Formula	Space group	Theory	Remark	Result
AsPSe3	Ima2, #46	r²SCAN+rVV10 shifted to the HSE06 gap	-	refractive index at 589 nm (along a) 2.23; refractive index at 589 nm (along b) 2.63; refractive index at 589 nm (along c) 3.12
CeRu2Si2	I4/mmm	DFT-r2SCAN	-	colour CIELAB (L*) 77; colour CIELAB (a*) -5; colour CIELAB (b*) 5; colour CIELAB (C*) 7
Na3Ag(CO3)2	C2/m, #12	DFT-HSE06	-	calculated band gap 4.02 eV
Y6GeSe2S3	C2/m, #12	DFT-r2SCAN	metallic, and in good metals electrons carry most of the heat	bulk over shear modulus 1.62; longitudinal sound speed 5.49 km/s; transverse sound speed 3.19 km/s; mean sound speed 3.54 km/s; Debye temperature 372 K; minimum lattice thermal conductivity 0.82 W/(m K)